Calculated properties

According to r²SCAN with HSE06 band edges, a vacancy on the lithium sublattice in ilmenite-type LiNbO$_3$ has a number of unpaired electrons (q = +2) of 1, a number of unpaired electrons (q = +1) of 0.00 and a number of unpaired electrons (q = -1) of 0.00.
According to r²SCAN+rVV10 shifted to the HSE06 gap, AsBa$_4$BiBr$_2$ (P2/m) has a calculated excess of the optical onset over the energy gap of 0.14 eV, an optical absorption edge at 10 μm⁻¹ (direct transitions only) of 2.03 eV, an absorption coefficient at 589 nm from direct transitions of 11 per μm and an ideal solar cell efficiency for a 0.5 μm thick absorber with direct absorption only of 29.3 %.
According to r2SCAN, ordered chalcopyrite P$_2$SnZn has a Kurtz–Perry effective second-harmonic generation coefficient d$_{KP}$ of 70.7 pm/V, a largest nonlinear optical coefficient d with fundamental and second harmonic polarised in the same direction of 96.6 pm/V and a Miller's rule coefficient Δ of 0.081 pm/V.
According to r2SCAN, AgF$_6$GaTl$_2$ (P-3m1) has an average volume per atom of 18 Å^3/atom.
At the r2SCAN level, O$_6$PbSc$_2$Ti (R3) (+2.4% biaxial strain in the (0001) plane) shows a lowest optical phonon frequency at Γ (imaginary shown as negative) of 73.02 cm^-1, a mean electronic dielectric constant ε$_∞$ of 5.601, a long-wavelength index of refraction (isotropic average) of 2.367 and a refractive index difference n$_e$ − n$_o$ of -0.113.
At the HSE06 + spin-orbit coupling level, KAg2SbS4 (I-42m) shows a σ$_{aa}$/τ at zero doping and T = 600 K of 1.2e-05 ×10¹⁸ per Ω m s, a σ$_{aa}$/τ at zero doping and T = 900 K of 0.0014 ×10¹⁸ per Ω m s, a ratio of c-axis electrical conductivity to relaxation time at 600 K without doping of 7.9e-06 ×10¹⁸ per Ω m s and a ratio of c-axis electrical conductivity to relaxation time at 900 K without doping of 0.00095 ×10¹⁸ per Ω m s.
At the r2SCAN level, the Cu 2p core level of Cu2O (Cmcm) (reference: copper, in space group 225) shows a binding energy with respect to the top of the valence band of 932.73 eV, a ΔBE of 0.03 eV, an initial-state BE shift of -0.75 eV and a BE shift due to core-hole screening of 0.78 eV.
According to r²SCAN+rVV10, UTeBr3 (P2/c) has a formation energy per atom of -1.3 eV atom⁻¹.
According to r²SCAN+U, CoF$_4$Sr (P2$_1$) has a Néel temperature of 28 K, a mean-field transition temperature T$_{MF}$ of 82 K, a Curie-Weiss temperature θ$_{CW}$ of -83 K, a total magnon bandwidth W$_{mag}$ of 14 meV, a highest magnon speed of 7.6 km/s and a spin-wave velocity along the slowest direction of 0.37 km/s.
According to LDA, palladium on the nickel site (site 2 of 2) in Al$_4$CuNi$_2$ (C2/m) (25% Pd) has an electronic DOS in a window of about ±0.4 eV centered on the Fermi energy of 0.309 states/eV per atom.
At the r²SCAN+rVV10 level, BiSb$_3$Te$_4$Y$_8$ (R-3m) shows an EFG V$_{zz}$ (Bi) of 2.99 ×10²¹ V/m², an electric field gradient asymmetry η at the bismuth nucleus of 0.00, a magnitude of e²qQ/h at the Bi site of 30.5 MHz, a maximum bismuth nuclear quadrupole resonance (NQR) frequency of 5.08 MHz, an EFG V$_{zz}$ (Sb) of 1.57 ×10²¹ V/m² and an electric field gradient asymmetry η at the antimony nucleus of 0.09.
According to HISS+SOC, Ba3La2Y2O9 (R3) has a calculated VBM–CBM gap of 5.2 eV.